Computed values

formula	space group	theory	cell volume (hexagonal axes) [Å³]	number of atoms in the cell
hafnium disulphide	R-3m, rhombohedral	PET-OMat-S+D3(BJ) (machine-learned potential)	391.8	18